DFT results

CoNi5Ir6 (Immm)
functional: DFT (r2SCAN)
cell volume V: 300.5 Å³
number of atoms in the cell: 24

cubic yttrium lutetium scandium oxide (Y6LuScO2) (Fm-3m, #225)
functional: DFT (r2SCAN)
cell volume V: 940.2 Å³
number of atoms in the cell: 40

monoclinic nickel iron vanadium oxide (NiFeVO4) (Cm, #8)
functional: r2SCAN+U
cell volume V: 292.9 Å³
number of atoms in the cell: 28

hexagonal lutetium scandium oxide (LuScO3) (P63/mmc, #194)
functional: DFT (r2SCAN)
cell volume V: 130.9 Å³
number of atoms in the cell: 10
volume per atom: 13.09 Å³

K3Ru2O8 (R-3m)
functional: DFT (r2SCAN)
cell volume V (hexagonal axes): 649.7 Å³
number of formula units Z: 3
volume per atom: 16.66 Å³

cubic scandium titanium oxide (Sc2Ti2O7) (Fd-3m, #227)
functional: DFT (PBEsol)
cell volume V (88 atoms): 932.5 Å³

trigonal Ga6In2Se7Te (P3m1, #156)
functional: PET-OMAD-S+D3(BJ) (machine-learned potential)
cell volume V: 393.0 Å³
number of formula units Z: 1
volume per atom: 24.56 Å³

trigonal intermetallic PtAuIn2 (P-3m1, #164)
functional: rSCAN
cell volume V (4 atoms): 85.84 Å³

hexagonal niobium tungsten sulfide (NbWS4) (P-6m2, #187)
functional: PBE+D3(BJ)
cell volume V (6 atoms): 107.8 Å³
volume per atom: 17.97 Å³

TlRaLaF6 (I4mm)
functional: DFT (r2SCAN)
cell volume V: 357.7 Å³
number of atoms in the cell: 18
volume per atom: 19.87 Å³

MgAl2Se3S (Cm)
functional: DFT (PBEsol)
cell volume V: 335.6 Å³
number of formula units Z: 2
volume per atom: 23.97 Å³

triclinic C10H7N3 (P-1, #2)
functional: r2SCAN+D3(BJ)
cell volume V: 402.3 Å³
number of formula units Z: 2
volume per atom: 10.06 Å³

argutite (GeO2)
functional: DFT (PBE)
cell volume V (Z = 2): 59.50 Å³
volume per atom: 9.917 Å³

cubic titanium silicide (TiSi) (Pm-3m, #221)
functional: DFT (PBEsol)
cell volume V (Z = 1): 29.20 Å³

triclinic GeNi10Si (P-1, #2)
functional: DFT (r2SCAN)
remark: doubtful
cell volume V: 127.9 Å³
number of formula units Z: 1
volume per atom: 10.66 Å³

trigonal ordered Hf0.5Zr0.5Fe2 (P-3m1, #164)
functional: MACE-MPA-0 (machine-learned potential)
cell volume V: 173.7 Å³
number of atoms in the cell: 12